Calculated properties

1. Sc4BSb2 (I4/mmm), -1% biaxial strain in the (100) plane: DFT-r2SCAN electronic density of states near the Fermi level (within about 0.2 eV) 0.647 states/eV per atom, E(ε) − E(0) 2.832 meV atom⁻¹, mean in-plane normal stress in the tension-positive convention -2.085 GPa
2. triclinic C$_{17}$H$_{14}$NOP (P$\bar{1}$, No. 2): r2SCAN+rVV10 average Bader volume of C 11.3 Å^3, average Bader volume of H 6.3 Å^3, average Bader volume of P 17.3 Å^3, average Bader volume of O 17.8 Å^3, average Bader volume of N 13.6 Å^3